| compound | symmetry | theory | remark | result |
|---|---|---|---|---|
| Sm2Pd4Ga3 | Cmce | r²SCAN | 4f moments left out | total magnetic moment 0.00 μB per formula unit |
| LiHfPd2 | No. 225 | r²SCAN | - | magnetic moment 0.00 μB/formula unit |
| half-Heusler ScAuSn | No. 216 | r²SCAN | - | net magnetic moment 0.00 μB/formula unit |
| MnRuNiAl | No. 216 | GGA-PBEsol | - | magnetic moment 3.96 μB/formula unit |
| Ni12CuGe3 | P4/mmm | r²SCAN | the magnetic order is undecided | total spin moment per formula unit 3.28 μB |
| Rb2VSe5 | No. 5 | GGA-PBEsol | not the ground state | total spin moment per formula unit 0.75 μB |
| CoPd2Pt6 | No. 187 | r²SCAN | - | net magnetic moment 0.00 μB per formula unit |
| La2CrO4 | No. 139 | GGA-PBEsol | other calculations of this phase find no net moment | net magnetic moment 2.75 μB per formula unit |
| Fe5Ga3 | No. 65 | r²SCAN | - | total spin moment 13.05 μB/formula unit |
| CuGeAsS | No. 31 | r²SCAN | - | net magnetic moment 0.00 μB per formula unit |
| Sc2IrCo | No. 225 | LDA | - | total spin moment 0.00 μB/formula unit |
| CaMgGeO4 olivine | - | r²SCAN | - | net magnetic moment 0.00 μB per formula unit |
| CsMnPO4 | No. 33 | r2SCAN+U | - | total spin moment 0.00 μB per formula unit |
| Cd2CoReO6 | No. 14 | PBE+U | another spin order may be lower | magnetic moment per formula unit 2.0 μB |
| LiCaMg | No. 74 | GGA-PBEsol | - | net magnetic moment 0.00 μB/formula unit |
| Ni6P2S | No. 189 | r2SCAN+rVV10 | - | total spin moment 0.00 μB per formula unit |
| PdCu2Be6 | I4/mmm | r2SCAN+rVV10 | - | total spin moment per formula unit 0.00 μB |
| Cu2GaAlS4 | No. 82 | r²SCAN | - | total spin moment 0.00 μB per formula unit |
| FeCo2Ga4 | No. 139 | r²SCAN | - | net magnetisation 0.23 μB per formula unit |
| ZnIn2Te4 | I-4 | HSE | - | total spin moment 0.00 μB/formula unit |
| Al2(TeO3)3 | No. 176 | r²SCAN | - | net moment per formula unit 0.00 μB |
| MnSnS3 | No. 161 | r²SCAN | - | net magnetic moment 0.00 μB/formula unit |
| CaTiFe4 | No. 216 | GGA-PBEsol | doubtful; another spin order may be lower | magnetic moment per formula unit 5.25 μB |
| Ba4AsS2 | No. 63 | r²SCAN | the magnetic order is undecided | net magnetisation 0.99 μB per formula unit |
| KBe2H5 | P6mm | HSE | - | total spin moment 0.00 μB/formula unit |
| CrAgTe4 | No. 10 | LDA | not the ground state | total magnetic moment 2.66 μB/formula unit |
| CoSi | No. 59 | GGA-PBEsol | - | magnetic moment per formula unit 0.37 μB |
| Ac2BiAs | P4/mmm | r²SCAN | - | total magnetic moment per formula unit 0.00 μB |
| KPuO(PO4) | No. 15 | r²SCAN | - | magnetic moment 4.0 μB per formula unit |
| Ti5Te4 | No. 87 | r2SCAN+rVV10 | - | net magnetic moment 0.00 μB/formula unit |
| NbMo2In9 | No. 69 | r²SCAN | another spin order may be lower | net moment per formula unit 1.84 μB |
| CaLaAuSi3 | No. 69 | r²SCAN | - | net magnetic moment 0.00 μB per formula unit |